revTPSS run on AuCu I, [001] axis strained by -2.4%, remaining dimensions unchanged finished: theoretical Eg = 0.00 eV
HSE06 run on C₁₀H₂N₄O₈Pb₃ in No. 15 finished: theoretical Eg = 4.19 eV
r2SCAN run on NiAgZn₅ in No. 123 finished: theoretical Eg = 0.00 eV
mTASK run on Mn₃Sn₂ in No. 62, -2.25% biaxial strain parallel to (001), zero out-of-plane strain finished: theoretical Eg = 0.00 eV
HSE06 run on cobalt triantimonide skutterudite, at the r²SCAN equilibrium geometry finished: theoretical Eg = 0.74 eV; vs experiment: band gap = 0.04 eV (from Shubnikov-de Haas data, p-type)
r2SCAN run on Sr₂Au₄In₃Ge in No. 115 finished: theoretical Eg = 0.00 eV
r²SCAN+rVV10 run on Cs₂SeBr₆ (cesium hexabromoselenate) in No. 225 finished: theoretical Eg = 1.96 eV
r2SCAN run on ZnBeO₂ in No. 33 finished: theoretical Eg = 3.51 eV
r²SCAN+rVV10 run on SbH₃SO₄F₆ in No. 2 finished: theoretical Eg = 5.47 eV
GW (G₀W₀@r²SCAN) run on Mg₄(CN₂)N₂ in No. 62 finished: theoretical Eg = 3.86 eV
r²SCAN+rVV10 run on LiMnIn₄Se₈ in No. 160 finished: theoretical Eg = 0.00 eV
HSE06 run on Sr3NiGe2O8 in P-3m1 finished: theoretical Eg = 5.25 eV
rev-vdW-DF2 run on C₂₀H₈N₂S₄ in No. 4, at 4.5 gigapascals finished: theoretical Eg = 1.43 eV
GW (G₀W₀@r²SCAN) run on NaZn(SO₄)F in No. 15 finished: theoretical Eg = 8.26 eV
HSE06 run on ScVPt₂Sn₂ in No. 31 finished: theoretical Eg = 0.19 eV
HSE06 run on Ta₂HfB₆ in No. 191, fixed Ta₂NbB₆ cell finished: theoretical Eg = 0.00 eV